DFT results

We ran MACE-MPA-0 (machine-learned potential) on AuInSTe in #9 and found that its volume of the unit cell (Z = 4) is 503.7 Å³.
We ran r2SCAN on PaPdGa4Sn in #25 and found that its volume of the unit cell is 136.6 Å³ and its number of atoms in the cell is 7.
When KLi2Sb in #38 is calculated with SevenNet-0 (machine-learned potential), the volume of the unit cell (Z = 2) is 230.2 Å³ and the volume per atom is 28.77 Å³.
When ScCu2Si2 in #139 is calculated with r2SCAN, the volume of the unit cell (10 atoms) is 144.9 Å³.
When ZrTi3Se12 in #8 is calculated with r2SCAN+D3(BJ), the volume of the unit cell is 709.7 Å³ and the number of formula units Z is 2.
When W3Cr5 in #123 is calculated with PET-OMat-S (machine-learned potential), the volume of the unit cell is 106.8 Å³ and the number of formula units Z is 1.
When chalcopyrite CuGaS2 is calculated with HISS+SOC, the volume of the unit cell is 299.0 Å³, the number of formula units Z is 4 and the volume per atom is 18.68 Å³.
When NbVAu2 in #123 is calculated with vdW-DF-C09, the volume of the unit cell (4 atoms) is 64.15 Å³.
We ran PBE on Cu12Sn3Sb in Pmm2 and found that its volume of the unit cell is 236.4 Å³, its number of formula units Z is 1 and its volume per atom is 14.77 Å³.
We ran LDA on Li2InGaSe4 in #121 and found that its volume of the unit cell is 358.7 Å³, its number of formula units Z is 2 and its volume per atom is 22.42 Å³.
When NdFeO3 in Pnma is calculated with r2SCAN+U, the volume of the unit cell (Z = 4) is 238.8 Å³.
When TiAg2Al5 in I4/mmm is calculated with PBEsol, the volume of the unit cell (16 atoms) is 253.0 Å³ and the volume per atom is 15.81 Å³.
We ran r2SCAN on Lu3Ga5 in #62 and found that its volume of the unit cell (32 atoms) is 627.2 Å³.
We ran r2SCAN+rVV10 on CsZn2PS in #107 and found that its volume of the unit cell (Z = 2) is 235.0 Å³.
We ran PBEsol on CrGa in Fd-3m and found that its volume of the unit cell is 205.5 Å³ and its number of formula units Z is 8.
When Pt3Cu4 in #139 is calculated with PET-OMat-S (machine-learned potential), the volume of the unit cell is 188.7 Å³ and the number of formula units Z is 2.
We ran r2SCAN on Mn2AlGe in #107 and found that its volume of the unit cell is 106.5 Å³ and its number of formula units Z is 2.
When InS in #194 is calculated with r2SCAN+rVV10, the volume of the unit cell (8 atoms) is 211.4 Å³ and the volume per atom is 26.43 Å³.
We ran PBE+D3 on In2GaAlS6 in #187 and found that its volume of the unit cell is 211.7 Å³, its number of formula units Z is 1 and its volume per atom is 21.17 Å³.
We ran r2SCAN on Mg2Rh3Al9 in #15 and found that its volume of the unit cell (Z = 4) is 894.9 Å³.
When SnGeBrF3 in #4 is calculated with r2SCAN+rVV10, the volume of the unit cell is 250.1 Å³ and the number of formula units Z is 2.
When Hf3ZrTi2Au3Cu3 in Cmm2 is calculated with HSE06, the volume of the unit cell is 418.0 Å³ and the number of formula units Z is 2.
We ran r2SCAN on Ca5MgTi6O18 in Pmc21 and found that its volume of the unit cell (60 atoms) is 658.2 Å³.
We ran r2SCAN on Cs2RbBiF6 in #14 and found that its volume of the unit cell is 466.0 Å³ and its number of formula units Z is 2.
When Nb4VN5 in C2/m is calculated with PBE (remark: not the ground state), the volume of the unit cell (20 atoms) is 209.0 Å³.
We ran PBEsol on Al7P2As3Sb2 in #160 and found that its volume of the unit cell (hexagonal axes) is 999.9 Å³ and its number of atoms in the cell is 42.
When K2SBr3Cl3 in Fmm2 is calculated with WC, the volume of the unit cell (36 atoms) is 982.5 Å³.
When CrRh2 in #141 is calculated with PBEsol, the volume of the unit cell (24 atoms) is 311.2 Å³.
When Nb6C3N in R3 is calculated with PBEsol, the volume of the unit cell (hexagonal axes, 30 atoms) is 377.9 Å³.
We ran PBEsol on InSbF6 in #148 and found that its volume of the unit cell (hexagonal axes, 24 atoms) is 384.1 Å³ and its volume per atom is 16.01 Å³.
We ran r2SCAN+rVV10 on Be4TeSe3 in #121 and found that its volume of the unit cell (16 atoms) is 293.3 Å³.
We ran LDA on SnSi7Ge7C in #160 and found that its volume of the unit cell (hexagonal axes, 48 atoms) is 957.6 Å³ and its volume per atom is 19.95 Å³.